First-principles data

Task: estimate the DFT (PBEsol) result for Ti4PdPt3Ge4 [P-43m].
Answer: cell volume V (Z = 1) 206.6 Å³

Q: What does PET-OMat-S (machine-learned potential) give for Ni4CoZr3Si4 [Pm]?
A: The conventional cell volume is 169.0 Å³ and the number of formula units Z is 1.

Task: estimate the DFT-LDA result for TaW2Cr2 [I4/mmm].
Answer: unit cell volume (10 atoms) 140.6 Å³

Task: estimate the vdW-DF3-opt2 result for Pb4S3Te [C2/m].
Answer: volume of the conventional unit cell 453.3 Å³, number of formula units Z 2 and volume per atom 28.33 Å³

Task: estimate the MS-PBEl result for GaZnMg6 [Pm-3].
Answer: volume of the conventional unit cell 166.6 Å³ and number of atoms in the cell 8

Q: What does DFT (PBEsol) give for HfTi3Si2C6 [P3m1]?
A: The conventional cell volume is 149.8 Å³ and the number of atoms in the cell is 12.

Q: What does SevenNet-0+D3(BJ) (machine-learned potential) give for YScAl2O6 [P-3m1]?
A: The cell volume V is 111.2 Å³ and the number of formula units Z is 1.

Task: estimate the r2SCAN meta-GGA result for CdCu3O4 [R-3m].
Answer: unit cell volume (hexagonal axes, Z = 6) 487.4 Å³

Q: What does r2SCAN meta-GGA give for BiNb9 [P4/mmm]?
A: The volume of the unit cell is 187.4 Å³ and the number of formula units Z is 1.

Task: estimate the r2SCAN meta-GGA result for Hg6S5Se [Pmm2].
Answer: volume of the conventional unit cell (Z = 1) 319.2 Å³

Q: What does MACE-MPA-0 (machine-learned potential) give for SnZrSr2O6 [P4/mmm]?
A: The unit-cell volume (10 atoms) is 143.2 Å³.

Task: estimate the r2SCAN meta-GGA result for CdAu3 [I4/mmm].
Answer: unit cell volume (8 atoms) 144.8 Å³

Task: estimate the DFT (PBEsol) result for SnGeSi2O8 [C2].
Answer: volume of the unit cell 368.4 Å³, number of formula units Z 2 and volume per atom 15.35 Å³

Q: What does PET-OMAD-S (machine-learned potential) give for Zn2MgO3 [P3m1]?
A: The cell volume V is 71.05 Å³, the number of formula units Z is 1 and the volume per atom is 11.84 Å³.

Task: estimate the r2SCAN meta-GGA result for Ti5TaC5O [C2/m].
Answer: unit cell volume (24 atoms) 246.0 Å³

Q: What does r2SCAN meta-GGA give for SnCdY [P63/mmc]?
A: The unit-cell volume is 308.3 Å³ and the number of formula units Z is 4.

Task: estimate the PET-OMAD-S (machine-learned potential) result for MoAl2 [P-3m1].
Answer: unit cell volume 44.70 Å³ and number of formula units Z 1

Task: estimate the DFT (PBEsol) result for PtAu [P4/mmm].
Answer: unit cell volume (2 atoms) 31.80 Å³

Task: estimate the r2SCAN meta-GGA result for CsI2 [C2/m].
Answer: conventional cell volume (Z = 4) 668.8 Å³

Q: What does PET-OMat-S (machine-learned potential) give for In8Ge2Sb4SeS [Amm2]?
A: The volume of the conventional unit cell is 1067 Å³, the number of atoms in the cell is 32 and the volume per atom is 33.35 Å³.

Q: What does r2SCAN meta-GGA give for TaMg4N4 [P-1]?
A: The volume of the conventional unit cell is 209.9 Å³ and the number of formula units Z is 2.

Task: estimate the r²SCAN+rVV10 result for IrFeBr6 [P-31c].
Answer: cell volume V (16 atoms) 424.2 Å³

Q: What does r²SCAN+rVV10 give for K2Bi2O5 [Ima2]?
A: The cell volume V is 609.1 Å³ and the number of formula units Z is 4.

Q: What does MACE-MPA-0 (machine-learned potential) give for La2MgGeO6 [P4/mmm]?
A: The unit cell volume (10 atoms) is 119.3 Å³.

Q: What does r2SCAN meta-GGA give for Cs2TaVCl12 [P2/m]?
A: The unit cell volume (Z = 1) is 514.1 Å³.

Q: What does SevenNet-l3i5 (machine-learned potential) give for Zn3AgAl2 [Pm] (remark: doubtful: it relaxed to a cell whose proportions differ from the given one's by over 8%)?
A: The unit cell volume (6 atoms) is 98.01 Å³ and the volume per atom is 16.34 Å³.

Task: estimate the r²SCAN+U result for Mn2Mg5O8 [Immm].
Answer: cell volume (30 atoms) 301.5 Å³

Task: estimate the r2SCAN meta-GGA result for Al3Co3Ti2 [P4mm].
Answer: unit cell volume (Z = 1) 105.0 Å³

Task: estimate the r²SCANh result for Bi4W2TeO15 [C2/c].
Answer: volume of the unit cell 1167 Å³ and number of atoms in the cell 88

Q: What does GFN1-xTB (tight binding) give for Ga4InP5 [R3m]?
A: The volume of the conventional unit cell (hexagonal axes, 30 atoms) is 689.7 Å³.

Q: What does PET-OMAD-S+D3(BJ) (machine-learned potential) give for zinc germanium dinitride [P3m1]?
A: The unit cell volume is 45.08 Å³ and the number of atoms in the cell is 4.

Task: estimate the r²SCAN+U result for Co2Te3O8 [C2/c].
Answer: unit cell volume (52 atoms) 764.9 Å³